First-principles data

MnCo2As (I-4) by DFT-r2SCAN -> cell volume V (32 atoms) 408.0 Å³
ScHf2ZrAs4 (P2/m) by DFT-r2SCAN -> cell volume V (Z = 1) 159.9 Å³
In2CN2O2 (P63/mmc) by DFT (LDA) -> cell volume V 172.5 Å³, number of formula units Z 2
ZrTiAg (P4/nmm) by DFT-PBEsol -> cell volume V 110.9 Å³, number of formula units Z 2, volume per atom 18.48 Å³
Ge2SO3 (P21) by DFT-HSE06 -> cell volume V 215.2 Å³, number of atoms in the cell 12
A15 V3Ga (Pm-3n) by DFT-r2SCAN -> cell volume V (Z = 2) 111.7 Å³, volume per atom 13.96 Å³
Zr7B8N3 (R3m) by DFT-r2SCAN -> cell volume V (hexagonal axes, 54 atoms) 588.1 Å³, volume per atom 10.89 Å³
Sc3Zn2In (P4/mmm) by BEEF-vdW -> cell volume V 121.4 Å³, number of formula units Z 1
Cu2IBr (P4/nmm) by HSE06+D3 -> cell volume V 182.0 Å³, number of formula units Z 2, volume per atom 22.75 Å³
La3Cd2C (P4132) by DFT-r2SCAN -> cell volume V 622.3 Å³, number of atoms in the cell 24
TlCu7O4 (C2/m) by DFT-PBEsol -> cell volume V 337.5 Å³, number of formula units Z 2
Mo2TaV3C4 (P-3m1) by DFT-HSE06 -> cell volume V (10 atoms) 112.4 Å³
tetragonal rutile tin dioxide by PET-OMat-S (machine-learned potential) -> cell volume V (6 atoms) 75.76 Å³
ZnNi2In (P4/mmm) by DFT (LDA) -> cell volume V (4 atoms) 51.36 Å³
HfNbO4 (I41md) by DFT-r2SCAN -> cell volume V (Z = 4) 295.4 Å³
AuNi2Sn (P-6m2) by DFT-PBEsol -> cell volume V (4 atoms) 64.52 Å³
BiNb2SbO8 (P21) by DFT-r2SCAN -> cell volume V 331.4 Å³, number of formula units Z 2
NbReS2Se2 (P3m1) by rev-vdW-DF2 -> cell volume V 118.4 Å³, number of atoms in the cell 6, volume per atom 19.73 Å³
ReRu2Al3Ge2 (P-4n2) by DFT-r2SCAN -> cell volume V 479.7 Å³, number of atoms in the cell 32
ZrTiMn4 (C2/m) by DFT-r2SCAN -> cell volume V 370.6 Å³, number of formula units Z 4
HfTiC (R3m) by DFT-PBEsol -> cell volume V (hexagonal axes) 526.3 Å³, number of formula units Z 12, volume per atom 14.62 Å³
Ir3Si (Pm-3m) by DFT-PBE -> cell volume V (Z = 1) 56.38 Å³, volume per atom 14.10 Å³
YZnSn2 (P4/nmm) by DFT-PBEsol -> cell volume V (8 atoms) 179.2 Å³
Ta2O5 (tantalum pentoxide) (C2/m) by HSE06+D3(BJ) -> cell volume V (Z = 2) 190.3 Å³